DFT results

We ran r2SCAN on tetragonal Al3Fe4Mo in P4/mmm and found that its largest on-site spin moment (sphere-integrated) is 2.29 Bohr magnetons and its min E(other magnetic orders) − min E(altermagnetic orders) is -51 meV per magnetic atom.
We ran r2SCAN on BaSrSn in Pnma and found that its hole eff. mass (b direction) is 0.11 m0, its a-axis hole mass mh,a is 0.99 m0 and its mh* along c is 1.7 m0.